{"formula": "polar orthorhombic ZrO2", "case": "Cr substitutional on Zr (Cr_Zr), growth conditions most conducive to defect formation", "xc": "r2SCAN with HSE06 band edges", "midgap formation energy [eV]": 0.73}
{"formula": "monoclinic MgSiAsP", "sg": "Cc", "case": "Al substitutional on Mg (Al_Mg), growth conditions most conducive to defect formation", "xc": "r2SCAN with HSE06 band edges", "midgap formation energy [eV]": 0.33}
{"formula": "hexagonal CuY3GeSe7", "sg": "P63", "case": "Al substitutional on Ge (Al_Ge), growth conditions most conducive to defect formation", "xc": "r2SCAN with HSE06 band edges", "midgap formation energy [eV]": 0.25}
{"formula": "orthorhombic Mg2OSe", "sg": "Pmmn", "case": "missing O atom (v_O), growth conditions most conducive to defect formation", "xc": "r2SCAN with HSE06 band edges", "remark": "further charges may be stable", "midgap formation energy [eV]": 0.92}
{"formula": "tetragonal ordered BeGe0.5Si0.5As2", "sg": "I-4", "case": "missing Si atom (v_Si), growth conditions most conducive to defect formation", "xc": "r2SCAN with HSE06 band edges", "midgap formation energy [eV]": 1.96}
{"formula": "CaMg3(CO3)4", "sg": "R32", "case": "F on O's site, site 9e at 0.86 0 0.5, in the growth that favours it most", "xc": "r2SCAN with HSE06 band edges", "midgap formation energy [eV]": 2.45}
{"formula": "tetragonal MoIn2O6", "sg": "P42/mnm", "case": "missing O atom (v_O), defect at 4f (0.28, 0.28, 0), synthesis conditions under which it forms most readily", "xc": "r2SCAN with HSE06 band edges", "remark": "further charges may be stable", "midgap formation energy [eV]": -1.42}
{"formula": "monoclinic DyNa3Cl6", "sg": "P21/c", "case": "O substitutional on Cl (O_Cl), Wyckoff position 4e (0.25, 0.69, 0.42), at the chemical potential limit most favorable to the defect", "xc": "r2SCAN+rVV10 with HSE06 band edges", "midgap formation energy [eV]": 1.64}
{"formula": "rhombohedral DyKS2", "sg": "R-3m", "case": "Dy-on-K antisite (Dy_K), growth conditions most conducive to defect formation", "xc": "r2SCAN+rVV10 with HSE06 band edges", "remark": "further charges may be stable", "midgap formation energy [eV]": -0.96}
{"formula": "monoclinic TaBiBa2O6", "sg": "C2/m", "case": "Ti substitutional on Ta (Ti_Ta), growth conditions most conducive to defect formation", "xc": "r2SCAN with HSE06 band edges", "remark": "The perfect crystal gains by a distortion that a defect or a carrier set off in another calculation, so it is probably unstable at 0 K, and these numbers are for the undistorted form", "midgap formation energy [eV]": -0.59}
{"formula": "triclinic Sc2S3", "sg": "P-1", "case": "F substitutional on S (F_S), most favourable growth environment for this defect, position 2i, (x, y, z) = (0.35, 0.22, 0.38)", "xc": "r2SCAN with HSE06 band edges", "midgap formation energy [eV]": 0.27}
{"formula": "monoclinic Y4GeTe4", "sg": "C2/m", "case": "Zr substitutional on Y (Zr_Y), most favourable growth environment for this defect, position 4i, (x, y, z) = (0.41, 0, 0.09)", "xc": "r2SCAN+rVV10 with HSE06 band edges", "midgap formation energy [eV]": 0.64}